Computed values

With r²SCAN, we obtain for SrMg3In [No. 160] a V/N of 27.5 Å³/atom. With r2SCANh, we obtain for Ti2P4TeSe11 [No. 1] a V/N of 28.1 Å³/atom.